Simulation summary

Crystal & Symmetry & Functional & Spin polarisation at Fermi level [%] \\
\hline
rubidium silver palladium fluoride Rb₃Ag₂PdF₉ & P3̄m1 & r2SCAN & 100 \\
cerium thorium telluride Ce₂Th₂Te₇ & Cm & r2SCAN+rVV10 & 10 \\
silver niobium sulfide AgNb₂S₄ & P3m1 & r2SCAN+rVV10 & -10 \\
intermetallic Sc₄Ru₅Al & P4/mmm & r2SCAN & -8 \\